{"compound": "LuO14Sc5Ta2", "space_group": "C2, monoclinic", "method": "PBEsol", "conventional cell volume (44 atoms) [Å³]": 511.3}
{"compound": "C15 TaV2", "space_group": "Fd-3m", "method": "MACE-MPA-0 (machine-learned potential)", "conventional cell volume [Å³]": 363.4, "number of atoms in the cell": 24}
{"compound": "BeK2S4Si", "space_group": "C2, monoclinic", "method": "r2SCAN", "conventional cell volume [Å³]": 390.4, "number of atoms in the cell": 16}
{"compound": "InO3Ti", "space_group": "Pm-3m, cubic", "method": "PBE", "conventional cell volume [Å³]": 60.18, "number of formula units Z": 1}
{"compound": "ordered Hg0.375Zn0.625S0.75Te0.25", "space_group": "P3m1, trigonal", "method": "r2SCAN+rVV10+SOC", "conventional cell volume (16 atoms) [Å³]": 378.3, "volume per atom [Å³]": 23.64}
{"compound": "rock-salt vanadium carbide", "space_group": "Fm-3m, cubic", "method": "r2SCAN", "conventional cell volume [Å³]": 71.40, "number of atoms in the cell": 8, "volume per atom [Å³]": 8.925}
{"compound": "Ti3Mo5CN7", "space_group": "Cm", "method": "PET-OMAD-S (machine-learned potential)", "conventional cell volume [Å³]": 312.3, "number of formula units Z": 2, "volume per atom [Å³]": 9.760}
{"compound": "Cu2PdSn4", "space_group": "C2/m, monoclinic", "method": "PBEsol", "conventional cell volume (Z = 2) [Å³]": 274.3}
{"compound": "monoclinic silver(II) oxide", "method": "HSE06", "conventional cell volume [Å³]": 111.9, "number of atoms in the cell": 8}
{"compound": "CuGaSe2", "space_group": "P42/m", "method": "PBEsol", "conventional cell volume (Z = 2) [Å³]": 208.8, "volume per atom [Å³]": 26.10}
{"compound": "BiF6NaRb2", "space_group": "P4/mmm, tetragonal", "method": "PET-MAD-S 1.6 (machine-learned potential)", "conventional cell volume [Å³]": 188.5, "number of formula units Z": 1, "volume per atom [Å³]": 18.85}
{"compound": "ordered Sn0.6Si0.4", "space_group": "R-3m, rhombohedral", "method": "vdW-DF-C09", "conventional cell volume (hexagonal axes, 30 atoms) [Å³]": 875.1}
{"compound": "F8Ni2Pt", "space_group": "C2/m, monoclinic", "method": "r2SCAN", "remark": "not the ground state", "conventional cell volume [Å³]": 257.2, "number of atoms in the cell": 22}
{"compound": "CuLa3N", "space_group": "Pnma, orthorhombic", "method": "r2SCAN", "conventional cell volume [Å³]": 495.6, "number of atoms in the cell": 20, "volume per atom [Å³]": 24.78}
{"compound": "BaSrZrPbO6", "space_group": "Pmmm", "method": "SevenNet-0 (machine-learned potential)", "conventional cell volume [Å³]": 155.9, "number of atoms in the cell": 10}
{"compound": "AlN4Sc2Y", "space_group": "R3m, rhombohedral", "method": "PET-MAD-S 1.6 (machine-learned potential)", "conventional cell volume (hexagonal axes) [Å³]": 271.7, "number of formula units Z": 3}
{"compound": "Al4AsSb3", "space_group": "Amm2", "method": "PBE+D3(BJ)", "conventional cell volume [Å³]": 441.9, "number of formula units Z": 2}
{"compound": "AgAu6Zn4", "space_group": "I-42m, tetragonal", "method": "r2SCAN", "conventional cell volume [Å³]": 383.0, "number of formula units Z": 2, "volume per atom [Å³]": 17.41}
{"compound": "Cr9CoIr2", "space_group": "Immm", "method": "MACE-MPA-0 (machine-learned potential)", "conventional cell volume (Z = 2) [Å³]": 291.6}
{"compound": "LaSiZn", "space_group": "F222, orthorhombic", "method": "HSE06", "conventional cell volume [Å³]": 538.4, "number of atoms in the cell": 24, "volume per atom [Å³]": 22.43}
{"compound": "Ga2AsSb", "space_group": "P3m1", "method": "revPBE", "conventional cell volume [Å³]": 110.2, "number of atoms in the cell": 4}
{"compound": "Pt3S8Sn", "space_group": "P-3m1, trigonal", "method": "PET-MAD-S 1.6+D3(BJ) (machine-learned potential)", "conventional cell volume (12 atoms) [Å³]": 235.9, "volume per atom [Å³]": 19.65}
{"compound": "Cu2ZnSnSe4", "space_group": "I-42m", "method": "OFR2", "conventional cell volume (16 atoms) [Å³]": 361.9}
{"compound": "C3Ge3Pb2Si4", "space_group": "P3m1, trigonal", "method": "PBEsol", "conventional cell volume (Z = 1) [Å³]": 219.6}